First-principles data

formula  symmetry  case  functional  photoluminescence (PL) emission energy of divalent manganese from r2SCAN with a Hubbard U correction [eV]
CdAl2F8  P42/n, #86  -  r²SCAN+U, scaled to measurement  2.42
Na2ZnAlF7  Imma, #74  -  r²SCAN+U, scaled to measurement  2.04
Li2ZnSiS4  I-4, #82  -  r²SCAN+U, scaled to measurement  2.02
CdZn2S3  Cc, #9  ion: Mn2+, site: Zn  r²SCAN+U, scaled to measurement  2.147